Simulation summary

## monoclinic Bi$_2$Mo$_2$O$_9$ (#14)
HSE06+D3 results
remark: D3 may have made this false; the highest of several in any direction
zone-center LO phonon frequency: 966 cm-1